{"formula": "Au2RuTe3", "sg": "C2/c, #15", "xc": "r2SCAN+rVV10", "volume of the conventional unit cell [Å³]": 2164, "number of formula units Z": 16, "volume per atom [Å³]": 22.54}
{"formula": "PdGa7", "sg": "Fm-3m, #225", "xc": "DFT-PBEsol", "unit cell volume [Å³]": 526.6, "number of formula units Z": 4}
{"formula": "NaLuO2", "sg": "P63/mmc, #194", "xc": "BEEF-vdW", "unit-cell volume [Å³]": 110.4, "number of atoms in the cell": 8}
{"formula": "ZrNb2V3N6", "sg": "P3m1, #156", "xc": "DFT-PBE", "volume of the conventional unit cell (12 atoms) [Å³]": 119.0}
{"formula": "ThCr2Si2-type BaRu2As2", "sg": "I4/mmm, #139", "xc": "DFT-PBEsol", "volume of the conventional unit cell (Z = 2) [Å³]": 207.1, "volume per atom [Å³]": 20.71}
{"formula": "HfTaMn4", "sg": "P-3m1, #164", "xc": "DFT-r2SCAN", "volume of the conventional unit cell [Å³]": 180.0, "number of formula units Z": 2, "volume per atom [Å³]": 15.00}
{"formula": "AuTe2I", "sg": "Pmma, #51", "xc": "PET-OMAD-S (machine-learned potential)", "volume of the conventional unit cell [Å³]": 239.2, "number of formula units Z": 2}
{"formula": "Y2AgAuTe", "sg": "P-6m2", "xc": "DFT-HSE06", "volume of the conventional unit cell [Å³]": 133.3, "number of atoms in the cell": 5}
{"formula": "YPt2Al", "sg": "P63/mmc", "xc": "MS-PBEl", "unit cell volume [Å³]": 148.5, "number of formula units Z": 2}
{"formula": "LuSc3B8", "sg": "P6/mmm, #191", "xc": "r2SCAN+SOC", "unit cell volume [Å³]": 123.8, "number of formula units Z": 1}
{"formula": "RaLa2F8", "sg": "C2/m, #12", "xc": "DFT-r2SCAN", "unit cell volume [Å³]": 362.6, "number of formula units Z": 2}
{"formula": "Rb2CaSn2Se4", "sg": "C2/m, #12", "xc": "DFT-r2SCAN", "unit cell volume (Z = 2) [Å³]": 580.5}
{"formula": "Y2PtCu", "sg": "P4/mmm, #123", "xc": "DFT-HSE06", "conventional cell volume (4 atoms) [Å³]": 84.51, "volume per atom [Å³]": 21.13}
{"formula": "Li4Co7O16", "sg": "P21, #4", "xc": "DFT-HSE06", "unit-cell volume (Z = 2) [Å³]": 513.7}
{"formula": "BaMg4GeAs2", "sg": "P4/mmm, #123", "xc": "DFT-r2SCAN", "volume of the conventional unit cell [Å³]": 194.9, "number of formula units Z": 1, "volume per atom [Å³]": 24.36}
{"formula": "ZrBe2H", "sg": "P-6m2, #187", "xc": "DFT-PBE", "unit cell volume (Z = 1) [Å³]": 41.00, "volume per atom [Å³]": 10.25}
{"formula": "NbPt2SSe5", "sg": "P3m1", "xc": "r2SCAN+D3(BJ)", "unit-cell volume (Z = 1) [Å³]": 192.9}
{"formula": "copper aluminum dioxide", "sg": "I-42d, #122", "xc": "DFT-PBEsol", "unit-cell volume [Å³]": 173.7, "number of atoms in the cell": 16}
{"formula": "ordered ZrS1.25Se0.75", "sg": "P3m1, #156", "xc": "PET-OMat-S+D3(BJ) (machine-learned potential)", "unit cell volume (12 atoms) [Å³]": 273.3}
{"formula": "ZrMoN2", "sg": "P-6m2, #187", "xc": "DFT-PBE", "volume of the conventional unit cell [Å³]": 44.87, "number of atoms in the cell": 4}
{"formula": "Ti3Nb", "sg": "Imm2, #44", "xc": "PET-OMAD-S (machine-learned potential)", "volume of the unit cell [Å³]": 135.0, "number of atoms in the cell": 8}
{"formula": "Pb4Bi2Te7", "sg": "R-3m, #166", "xc": "DFT-r2SCAN", "unit cell volume (hexagonal axes) [Å³]": 1386, "number of formula units Z": 3}
{"formula": "CsYS2O8", "sg": "P-3m1, #164", "xc": "SevenNet-0 (machine-learned potential)", "unit cell volume (12 atoms) [Å³]": 230.3, "volume per atom [Å³]": 19.19}
{"formula": "RbBa2TlI6", "sg": "R3", "xc": "DFT-PBEsol", "conventional cell volume (hexagonal axes) [Å³]": 1532, "number of atoms in the cell": 30, "volume per atom [Å³]": 51.06}
{"formula": "Nb3Ru", "sg": "P4/mmm", "xc": "DFT-r2SCAN", "unit cell volume [Å³]": 66.81, "number of atoms in the cell": 4}
{"formula": "Ti3SnO8", "sg": "P-4m2", "xc": "r2SCAN+U", "volume of the unit cell (Z = 1) [Å³]": 144.6}
{"formula": "platinum digermanide", "sg": "Pnnm, #58", "xc": "SevenNet-0 (machine-learned potential)", "cell volume V [Å³]": 110.2, "number of atoms in the cell": 6}
{"formula": "vanadium(IV) oxide(R)", "xc": "DFT-PBEsol", "unit cell volume [Å³]": 57.84, "number of formula units Z": 2, "volume per atom [Å³]": 9.641}
{"formula": "niningerite (magnesium monosulfide)", "xc": "DFT-PBEsol", "unit-cell volume (8 atoms) [Å³]": 142.8}
{"formula": "CaGa2Sb2O7", "sg": "R32, #155", "xc": "DFT (LDA)", "unit cell volume (hexagonal axes) [Å³]": 542.5, "number of formula units Z": 3, "volume per atom [Å³]": 15.07}
{"formula": "Sn2TiS6", "sg": "P-31m", "xc": "DFT (LDA)", "conventional cell volume (Z = 1) [Å³]": 184.2}
{"formula": "Ir8Pt", "sg": "I4/mmm, #139", "xc": "PET-OMat-S (machine-learned potential)", "conventional cell volume (Z = 2) [Å³]": 263.4}